First-principles data

We ran mBEEF on a neutral Al monovacancy (next to 2 Ag, 8 Al and 2 Cu) in TiAgCuAl9 [P4mm] (supercell size: 24 atoms, reference: pure elements) (remark: doubtful: it includes the strain energy of another functional's geometry) and found that its energy of formation is 0.44 eV.
When a neutral Cu monovacancy in LaCuSi [P63/mmc] (copper-rich environment) is calculated with r²SCAN, the energy of formation is 1.19 eV.